Computed values

* Sn5SSe3Te (R3m, rhombohedral): DFT (PBEsol) unit cell volume (hexagonal axes) 799.3 Å³, number of formula units Z 3